ScAgCr2O8 (I-4m2), neutral Cr vacancy (site 1 of 2), 36-atom cell by DFT-PBEsol -> net spin moment of the cell 2 μB, largest spin moment on one atom 0.559 μB
tetragonal InCu₂Dy₂ (P4/mbm, #127) by DFT-r2SCAN -> states at the Fermi level 0.74 per eV per atom
CoGa2O4 (P4122) by r2SCAN+U -> mean electron effective mass 0.29 electron masses
monoclinic LuLi₃Br₆ (C2/c, #15) by r2SCAN+rVV10 -> distance to the next valence band 0.00 eV
monoclinic PdTlBr₃ (C2/c, #15) by r2SCAN+rVV10 shifted to the HSE06 gap -> theoretical onset above band gap 0.40 eV, onset of direct absorption at 10 per μm 2.77 eV, direct absorption at 589 nm 0.84 per μm, efficiency of an ideal solar cell 0.5 μm thick by direct absorption 16.7 %
zinc-blende MgSe (F-43m), +2.4% biaxial strain in the (111) plane by r2SCAN+D3(BJ) -> theoretical band gap 3.09 eV [expt.: unstrained MgSe (zincblende, F-43m): band gap 4.0 eV]
hexagonal CsMnI₃ (cesium manganese triiodide) (P6₃/mmc, #194) by r2SCAN+U+rVV10 and HSE06 -> electronic permittivity 3.78, ionic permittivity 4.92, refractive index 1.94, birefringence 0.049, reflectance below the gap 0.103, electronic polarisability 22.8 Å³ per formula unit
tetragonal Cd₄MgS₅ (I4̄, #82) by r2SCAN and r2SCAN+rVV10 (remark: signs depend on the cell's orientation) -> electrons' part of the Pockels coefficient (r41) -1.33 pm/V, electrons' part of the Pockels coefficient (r63) -1.33 pm/V, electrons' part of the Pockels coefficient (r51) -0.99 pm/V, electrons' part of the Pockels coefficient (r13) -0.99 pm/V
Bi2FeO5 (P21) by r2SCAN+U+rVV10 -> density 8.73 g/cm³, energy above competing phases 48 meV/atom
monoclinic PdNiPt₁₀ (Cm, #8) by MACE-MPA-0 (machine-learned potential) -> bulk modulus 219 GPa
orthorhombic Al₅Mg (Amm2, #38) by DFT-r2SCAN -> formation energy 0.05 eV per atom
InZrTe2 (R3m) by r2SCAN+rVV10 -> width of hyperbolic range 0.00 eV, mean interband ε2 from 800 to 2500 nm 18